First-principles data

| crystal | symmetry | functional | total magnetic moment per formula unit [μB] |
|---|---|---|---|
| ZnFeO<sub>2</sub> | Pna2<sub>1</sub> | PBE+U | 0.00 |
| L12 TiCo<sub>3</sub> | Pm-3m | PBEsol+SOC | 2.47 |
| MnAu(SO4)2 | P-1 | r2SCAN+U | 4.00 |
| RbInSi<sub>2</sub>S<sub>6</sub> | P3<sub>2</sub> | r2SCAN+rVV10 | 0.00 |